DFT results

fluorite-type magnesium fluoride
functional: r2SCAN+rVV10
conventional cell volume: 116.9 Å³
number of atoms in the cell: 12

Na2CrFeF6 (space group No. 12)
functional: CHGNet 0.3.0 (machine-learned potential)
conventional cell volume (Z = 2): 248.9 Å³

FeN (iron mononitride) (space group No. 194)
functional: PET-OMat-S (machine-learned potential)
unit cell volume (Z = 2): 32.12 Å³
volume per atom: 8.029 Å³

Nb8Ag (space group No. 139)
functional: PBEsol
cell volume V: 315.0 Å³
number of formula units Z: 2

InAl2B (space group C2/m)
functional: r2SCAN
volume of the unit cell (Z = 2): 143.6 Å³
volume per atom: 17.96 Å³

LaBiTc2O10 (space group P1)
functional: r2SCAN
unit cell volume (28 atoms): 440.4 Å³
volume per atom: 15.73 Å³

AlNbO4 (space group P21212)
functional: SevenNet-l3i5 (machine-learned potential)
unit cell volume (Z = 2): 126.6 Å³

Zr2SSe2Te (space group No. 156)
functional: PBE+D3(BJ)
cell volume V: 296.4 Å³
number of formula units Z: 2
volume per atom: 24.70 Å³

Cd5Cu (space group No. 123)
functional: TM
volume of the unit cell: 113.6 Å³
number of formula units Z: 1
volume per atom: 18.93 Å³

HfZrNi4Si4 (space group No. 65)
functional: PBEsol
unit cell volume: 266.4 Å³
number of formula units Z: 2

γ-GeSe (space group P63mc)
functional: rev-vdW-DF2
volume of the conventional unit cell (8 atoms): 193.1 Å³
volume per atom: 24.14 Å³

Nb7Co6 (space group No. 166)
functional: r2SCAN+rVV10
cell volume (hexagonal axes): 545.6 Å³
number of atoms in the cell: 39

ZnNiP2O7 (space group No. 14)
functional: r2SCAN+U
unit-cell volume: 475.6 Å³
number of formula units Z: 4

Li2AgIn (space group No. 216)
functional: r2SCAN
cell volume V (Z = 4): 280.2 Å³

1T-ZrSe2 (space group P-3m1)
functional: r2SCAN+rVV10
volume of the conventional unit cell (3 atoms): 76.86 Å³

orthorhombic bismuth metasilicate (space group No. 36)
functional: r2SCAN+D3(BJ)-ATM+SOC
unit-cell volume: 442.7 Å³
number of atoms in the cell: 32

Ni3In2Bi5 (space group No. 10)
functional: r2SCAN+rVV10
cell volume V (80 atoms): 1993 Å³
volume per atom: 24.91 Å³

SrLuCuS3 (space group No. 63)
functional: BLYP
unit cell volume (24 atoms): 546.3 Å³

Si4P3H7 (space group No. 146)
functional: r2SCAN
volume of the unit cell (hexagonal axes): 696.8 Å³
number of formula units Z: 3
volume per atom: 16.59 Å³

Pd12CuAg3 (space group No. 123)
functional: r2SCAN
volume of the unit cell (16 atoms): 241.9 Å³
volume per atom: 15.12 Å³

NbCoAl (space group No. 63)
functional: PBEsol
cell volume V (24 atoms): 327.4 Å³

RaRhCuH6 (space group Pmmn)
functional: r2SCAN
cell volume: 211.0 Å³
number of atoms in the cell: 18

VPdTe4 (space group No. 8)
functional: rev-vdW-DF2
cell volume V: 300.7 Å³
number of atoms in the cell: 12
volume per atom: 25.06 Å³

vacancy-ordered double perovskite cesium hexachlorotechnetate
functional: r2SCAN+rVV10
conventional cell volume (Z = 4): 1049 Å³
volume per atom: 29.13 Å³